Compound & Space group & Method & Frequency of the strongest IR mode [1/cm] & Maximum IR mode intensity [km/mol] & IR intensity summed over all modes [km/mol] & Largest ω$_{LO}$ among the polar modes [1/cm] & measured \\
\hline
Ba$_2$HfSe$_2$S$_2$ & I4/mmm & r2SCAN+rVV10 and r2SCAN & 355 & 1947 & 4315 & 413 & - \\
PbSe & Cmcm & r2SCAN+rVV10 and r2SCAN & 19 & 445 & 987 & 171 & PbSe (NaCl type, Fm-3m): zone-centre LO phonon = 133 cm⁻¹ (300 K) \\